- Zr5Si3 on CdSe(000-1): DFT-r2SCAN interfacial energy γ -0.69 J/m^2
- diamond(100) contacted by Pt₅Ga₃: DFT-r2SCAN interfacial energy γ 3.92 J/m^2
- GaN(10-10) contacted by V₂C: DFT-r2SCAN interfacial energy γ 1.36 J/m^2
- Ni3B on AlGaSb2(001): DFT-r2SCAN interfacial energy γ 0.72 J/m^2
- AlP(001) contacted by MoSi₂: DFT-r2SCAN interfacial energy γ 1.98 J/m^2
- InGaP₂(110) contacted by Ni₂Si: DFT-r2SCAN interfacial energy γ 1.23 J/m^2
- diamond(100) contacted by Nb₃Ir: DFT-r2SCAN interfacial energy γ 3.78 J/m^2
- GaN(000-1) contacted by YIn: DFT-r2SCAN interfacial energy γ 0.28 J/m^2
- Ta2Si on GaN(000-1): DFT-r2SCAN interfacial energy γ 1.85 J/m^2
- H-terminated diamond(111) contacted by ScAg₄: DFT-r2SCAN interfacial energy γ 0.03 J/m^2
- Si(111) contacted by NbRh₃: DFT-r2SCAN interfacial energy γ -1.45 J/m^2
- In₂AsP(001) contacted by Mo₂S₃: DFT-r2SCAN interfacial energy γ 0.48 J/m^2
- Hf2Ni on β-Ga2O3(001): DFT-r2SCAN interfacial energy γ -3.15 J/m^2
- Si(100) contacted by Zr₅Si₃, with segregated S: DFT-r2SCAN interfacial energy γ 0.57 J/m^2
- H-terminated diamond(110) contacted by Ta₃Sn: DFT-r2SCAN interfacial energy γ 0.58 J/m^2
- InAlAs₂(110) contacted by IrSi: DFT-r2SCAN interfacial energy γ 1.23 J/m^2